Formula & Space group & Theory & Spin splitting between the valence band edges [eV] & Energy separation between the spin-up and spin-down conduction band minima [eV] \\
\hline
SrZn$_{2}$MnF$_{8}$ & I$\bar{4}$ & r2SCAN+U & 1.21 & 0.30 \\
Na6AlF12 & R-3 & r²SCAN & 0.02 & 6.52 \\
SrPaF6 & Fm-3m & r²SCAN & 5.66 & 0.03 \\
NaPdInF6 & P-31c & r²SCAN & 0.33 & 1.14 \\
Mg2CrV3S8 & R-3m & r²SCAN & 0.78 & 0.60 \\
Na$_{4}$NpO$_{2}$(CO$_{3}$)$_{3}$ & Cc & r2SCAN+U & 0.15 & 0.32 \\
Ba3NbF10 & Cmcm & r²SCAN & 4.52 & 0.30 \\
Na$_{5}$PuO$_{6}$ & C2/m & r²SCAN & 0.13 & 0.16 \\
KInPaCl$_{6}$ & P$\bar{3}$1c & r2SCAN+rVV10 & 1.52 & 0.34 \\
Ca2AlTiO5 & Cc & r2SCAN+U & 2.99 & 0.44 \\
Ba$_{4}$CoRe$_{2}$O$_{12}$ & R$\bar{3}$m & r2SCAN+U & 0.47 & 0.08 \\
RbPuGeS$_{4}$ & P$\bar{1}$ & r2SCAN+rVV10 & 0.98 & 1.11 \\
La$_{3}$EuO$_{4}$Cl$_{4}$ & Pmm2 & r²SCAN & 0.34 & 3.76 \\
Na$_{2}$Ce$_{2}$Br$_{7}$ & Imm2 & r2SCAN+U & 3.02 & 0.37 \\
V$_{4}$O$_{3}$F$_{9}$ & P1 & r2SCAN+U & 2.55 & 1.05 \\
Fe(SO4)2 & R3 & r2SCAN+U & 0.20 & 2.12 \\
spinel cadmium chromite & Fd$\bar{3}$m & r2SCAN+U & 1.22 & 0.01 \\
Rb$_{2}$CuBrCl$_{3}$ & Aea2 & r2SCAN+U+rVV10 & 0.43 & 3.38 \\
Sr$_{3}$PuO$_{6}$ & R$\bar{3}$ & r2SCAN+U & 0.96 & 0.70 \\